According to vdW-DF2, NaV2O4 in C2/c has a net moment of 0.43 μB per atom.

According to r2SCAN, Gd5Sc3O12 in P1 has a shear modulus of 63 GPa and a Young's modulus of 166 GPa.

According to r2SCAN+rVV10, molybdenum(IV) sulfide in No. 187 has an energy above hull of 8 meV/atom, a cohesive energy of 5.03 eV/atom and a density of 4.76 g/cm³. In experiments on MoS2 (molybdenite, P63/mmc), the density is 4.92 g/cm³. In experiments on MoS2 (molybdenite-2H, P63/mmc), the cohesive energy is 1488.1 kJ/mol (298 K, enthalpy of atomisation from thermochemical data).

According to r2SCAN, Mg4PdCu3 in No. 123 has a resistivity times mean free path along worst axis of 9.87 ×10⁻¹⁶ Ω m².

According to EV93, wurtzite cadmium selenide has a mean electron mass of 0.12 electron masses. Measurements on it find an electron mass of 0.13 m_e (mean value).

According to PBEsol, Fe7Ir in No. 123 has an electron phonon coupling lambda (carriers by spin, minority) of 0.25 and a transport electron phonon coupling (carriers by spin, minority) of 0.26.

According to PET-OMat-S (machine-learned potential), SrCu2SiS3Se in No. 1 (-0.8% equibiaxial strain in (001)) has a volume of 21.4 Å³ per atom.

At the r2SCAN+rVV10 level, MnSbSe4 in No. 10 (remark: metallic, and in good metals electrons carry most of the heat) shows a bulk over shear modulus of 1.84, a longitudinal sound speed of 3.26 km/s, a transverse sound speed of 1.83 km/s, a mean sound speed of 2.04 km/s, a Debye temperature of 211 K and a minimum lattice thermal conductivity of 0.47 W/(m K).

At the r2SCAN+rVV10 level, Tl3Ce2ScS6 in C2/m shows a net moment of 0.17 μB per atom.

At the r2SCAN level, Y12Ni6Ga in Im-3 shows a states at the Fermi level of 0.90 per eV per atom.

At the PBEsol level, a neutral Ru vacancy (site 2 of 3) in Ti5Ru3CoCu3 in P4mm (48-atom cell, from the pure elements) shows a defect formation energy of 1.92 eV.

According to r2SCAN+rVV10, C6H16CaN14O10 in No. 2 has a mean electron mass of 36.00 electron masses.

According to PBEsol+DMFT at 600 K with a fixed double counting, paramagnetic, Fe5Sb4 in No. 44 has a paramagnet's gap by DMFT of 0.0 eV, a largest instantaneous local moment along one axis by DMFT of 2.45 μB and a lasting local moment by DMFT of 2.06 μB.

According to r2SCAN, Fe2Rh in No. 139 has a magnetisation of 2.12 T and a spin polarisation at Fermi level of -55 %.

At the r2SCAN level, CaScPd2Ga2 in No. 164 shows a field gradient Vzz (Ca) of -1.99 ×10²¹ V/m², a field gradient's asymmetry (Ca) of 0.00, a quadrupole coupling size (Ca) of 1.97 MHz, a highest NQR line (Ca) of 0.422 MHz, a field gradient Vzz (Sc) of 0.36 ×10²¹ V/m² and a field gradient's asymmetry (Sc) of 0.00.

At the r2SCAN level, KGdPdO3 in No. 12 (300 K) shows a cubic forces at classical thermal displacements percent of harmonic of 18, a four phonon percent of heat carrying phonons scattering of 10 and a tunnelling percent of conductivity of 9.

According to r2SCAN+U, Sr6YMn(BO3)6 in No. 2 has an energy of formation of -3.12 eV per atom.

At the r2SCAN+rVV10 level, Bi3InS6 in No. 160 shows an energy of formation of -0.50 eV per atom.

According to r2SCAN, BaIrO5 in P-1 has an energy above hull of 127 meV/atom, a cohesive energy of 4.63 eV/atom, a density of 7.02 g/cm³ and a formation energy with spin-orbit coupling of -1.306 eV/atom.

According to r2SCAN+rVV10, ZnInGaTe4 in No. 82 has a mean on site force constant (Zn) of 83 N/m, a mean on site force constant (In) of 118 N/m, a mean on site force constant (Ga) of 125 N/m and a mean on site force constant (Te) of 108 N/m.

According to r2SCAN, ZrSnO4 in No. 65 (300 K) has a frequency below which heat is carried (50%) of 94 cm-1 and a frequency below which heat is carried (90%) of 239 cm-1.

According to PET-OMat-S (machine-learned potential), Ag2CuSnTe4 in No. 40 has an energy of formation of -0.13 eV per atom.

According to r2SCAN, YScGa4(103) surface in No. 44 has an adsorption energy of whole N2 in r2SCAN of -0.61 eV.

According to r2SCAN, Sc4Co3Rh in No. 47 has a volume of 15.8 Å³ per atom.